Computed values

amorphous Al<sub>2</sub>O<sub>3</sub>-P<sub>2</sub>O<sub>5</sub>-B<sub>2</sub>O<sub>3</sub> (25 mol% P<sub>2</sub>O<sub>5</sub> and 11 mol% B<sub>2</sub>O<sub>3</sub>, balance Al<sub>2</sub>O<sub>3</sub>)
functional: r2SCAN+rVV10
remark: a learned potential made the glass
average Born dynamical charge of aluminum: 2.79 e
average Born dynamical charge of boron: 2.24 e
average Born dynamical charge of oxygen: -1.67 e
average Born dynamical charge of phosphorus: 3.53 e

amorphous SnO<sub>2</sub>-ZnO-WO<sub>3</sub> (40 mol% ZnO and 15 mol% WO<sub>3</sub>, balance SnO<sub>2</sub>)
functional: r2SCAN+rVV10
remark: a learned potential made the glass
average Born dynamical charge of oxygen: -2.06 e
average Born dynamical charge of tin: 4.14 e
average Born dynamical charge of tungsten: 5.50 e
average Born dynamical charge of zinc: 2.29 e

amorphous TiO<sub>2</sub>-Bi<sub>2</sub>O<sub>3</sub> (29.9 mol% Bi<sub>2</sub>O<sub>3</sub>, balance TiO<sub>2</sub>)
functional: r2SCAN+rVV10
remark: a learned potential made the glass
average Born dynamical charge of bismuth: 4.41 e
average Born dynamical charge of oxygen: -2.71 e
average Born dynamical charge of titanium: 5.09 e

amorphous Hf37La31Al25Ta7 oxide
functional: r2SCAN+rVV10
remark: a learned potential made the glass
average Born dynamical charge of aluminum: 2.87 e
average Born dynamical charge of hafnium: 4.74 e
average Born dynamical charge of lanthanum: 4.19 e
average Born dynamical charge of oxygen: -2.36 e
average Born dynamical charge of tantalum: 5.29 e

amorphous H<sub>46</sub>N<sub>14</sub>O<sub>10</sub>Si<sub>30</sub> (density 1.978 g/cm³)
functional: r2SCAN+rVV10
remark: a learned potential made the glass
average Born dynamical charge of hydrogen: -0.42 e
average Born dynamical charge of nitrogen: -2.31 e
average Born dynamical charge of oxygen: -1.93 e
average Born dynamical charge of silicon: 2.35 e

amorphous As<sub>35</sub>Ge<sub>23</sub>In<sub>10</sub>Se<sub>32</sub>
functional: r2SCAN+rVV10
remark: a learned potential made the glass
average Born dynamical charge of arsenic: -0.21 e
average Born dynamical charge of germanium: 1.95 e
average Born dynamical charge of indium: 3.03 e
average Born dynamical charge of selenium: -2.11 e

amorphous Sn68In32 oxide
functional: r2SCAN+rVV10
remark: a learned potential made the glass
average Born dynamical charge of indium: 3.39 e
average Born dynamical charge of oxygen: -2.10 e
average Born dynamical charge of tin: 4.09 e

amorphous Hf<sub>0.5</sub>Al<sub>0.25</sub>La<sub>0.25</sub>O<sub>x</sub>N<sub>y</sub> (N/(N+O) = 0.11)
functional: r2SCAN+rVV10
remark: a learned potential made the glass
average Born dynamical charge of aluminum: 2.87 e
average Born dynamical charge of hafnium: 4.73 e
average Born dynamical charge of lanthanum: 4.19 e
average Born dynamical charge of nitrogen: -2.88 e
average Born dynamical charge of oxygen: -2.43 e

amorphous ZnO-Al<sub>2</sub>O<sub>3</sub>-In<sub>2</sub>O<sub>3</sub> (15.7 mol% Al<sub>2</sub>O<sub>3</sub> and 15 mol% In<sub>2</sub>O<sub>3</sub>, balance ZnO)
functional: r2SCAN+rVV10
remark: a learned potential made the glass
average Born dynamical charge of aluminum: 2.72 e
average Born dynamical charge of indium: 3.14 e
average Born dynamical charge of oxygen: -2.01 e
average Born dynamical charge of zinc: 2.08 e

amorphous Al<sub>2</sub>O<sub>3</sub>-HfO<sub>2</sub>-Nb<sub>2</sub>O<sub>5</sub> (28.5 mol% Al<sub>2</sub>O<sub>3</sub> and 17.5 mol% Nb<sub>2</sub>O<sub>5</sub>, balance HfO<sub>2</sub>)
functional: r2SCAN+rVV10
remark: a learned potential made the glass
average Born dynamical charge of aluminum: 3.10 e
average Born dynamical charge of hafnium: 5.03 e
average Born dynamical charge of niobium: 5.51 e
average Born dynamical charge of oxygen: -2.29 e

amorphous Si56Zr23B21 oxide
functional: r2SCAN+rVV10
remark: a learned potential made the glass
average Born dynamical charge of boron: 2.30 e
average Born dynamical charge of oxygen: -1.80 e
average Born dynamical charge of silicon: 3.41 e
average Born dynamical charge of zirconium: 4.39 e

amorphous Ti<sub>0.68</sub>Zr<sub>0.32</sub>O<sub>2</sub>
functional: r2SCAN+rVV10
remark: a learned potential made the glass
average Born dynamical charge of oxygen: -2.62 e
average Born dynamical charge of titanium: 5.13 e
average Born dynamical charge of zirconium: 5.44 e